crystal, space group, functional, result
cadmium titanium oxide, #155, MACE-MPA-0 (machine-learned potential), "unit cell volume (hexagonal axes, 30 atoms) 365.8 Å³; volume per atom 12.19 Å³"
NaB15, #74, HSE, unit cell volume (Z = 4) 501.1 Å³
B2 MgY, #221, GGA-PBEsol, unit cell volume (2 atoms) 53.06 Å³
K2AuH3, C2/c, r²SCAN, unit cell volume 478.3 Å³; number of atoms in the cell 24
ScTi2Fe2Si3, #63, GGA-PBE, unit cell volume (Z = 4) 461.8 Å³; volume per atom 14.43 Å³
BaGaSi, #47, HSE12+SOC, unit cell volume 159.9 Å³; number of formula units Z 2; volume per atom 26.66 Å³
rock-salt indium(III) nitride, #225, GGA-PBEsol, unit cell volume 100.4 Å³; number of formula units Z 4
BaAuZn2P, #107, r²SCAN, unit cell volume 213.3 Å³; number of atoms in the cell 10
Ru3Cu3Al2, #166, SevenNet-l3i5 (machine-learned potential), "unit cell volume (hexagonal axes, 24 atoms) 325.9 Å³; volume per atom 13.58 Å³"
Sc2AlAs3, #187, GGA-PBEsol, unit cell volume 118.4 Å³; number of atoms in the cell 6
B2 YZn, -, r²SCAN, unit cell volume (Z = 1) 45.26 Å³
FePt4Ni3, #115, SevenNet-l3i5 (machine-learned potential), unit cell volume 106.7 Å³; number of atoms in the cell 8
Cd2SiSeS3, #1, r²SCAN, unit cell volume (7 atoms) 168.5 Å³
arsenic(III) oxide, #5, HSE06+D3, unit cell volume 178.7 Å³; number of atoms in the cell 10
Ti3Cr2C2N3, #107, GGA-PBEsol, unit cell volume (Z = 2) 181.6 Å³
LaCu2AlGe, #129, r²SCAN, unit cell volume 182.6 Å³; number of atoms in the cell 10
YCuIn, P-62m, r²SCAN+rVV10, unit cell volume (9 atoms) 185.8 Å³
LiCrGeS3, P21/m, r²SCAN+rVV10, unit cell volume (12 atoms) 213.8 Å³
InAl2P2Sb, Cm, GGA-PBEsol, unit cell volume 295.5 Å³; number of atoms in the cell 12; volume per atom 24.63 Å³
PbHfS3, #62, r²SCAN+rVV10, unit cell volume (Z = 4) 469.6 Å³
ZrTiO4, P2/c, rigid-ion Morse (force field), unit cell volume 154.1 Å³; number of atoms in the cell 12; volume per atom 12.84 Å³
rock-salt LiCl, Fm-3m, DFT-LDA, unit cell volume (8 atoms) 122.4 Å³
FeNbI6, Cm, r²SCAN+U, unit cell volume 620.2 Å³; number of formula units Z 2; volume per atom 38.76 Å³
rock-salt barium monoxide, -, vdW-DF3-opt2, unit cell volume 168.2 Å³; number of formula units Z 4
hexagonal diamond silicon, #194, RPBE, unit cell volume (4 atoms) 82.97 Å³
MgHg2S3, #119, PET-OMAD-S (machine-learned potential), unit cell volume 291.6 Å³; number of atoms in the cell 12; volume per atom 24.30 Å³
RbLi6IrO6, #166, r²SCAN, "unit cell volume (hexagonal axes, Z = 3) 418.3 Å³"
Ti2IrSi2, #71, r²SCAN, unit cell volume 147.3 Å³; number of formula units Z 2
Nb2Au, I4/mcm, GGA-PBEsol, unit cell volume 215.9 Å³; number of formula units Z 4
cubic perovskite BTO, -, r²SCAN, unit cell volume 64.27 Å³; number of atoms in the cell 5
Ca6PN3, #146, r²SCAN+rVV10, unit cell volume (hexagonal axes) 588.3 Å³; number of atoms in the cell 30; volume per atom 19.61 Å³
Cd2SeTe, R3m, CHGNet 0.3.0 (machine-learned potential), "unit cell volume (hexagonal axes, 12 atoms) 394.1 Å³"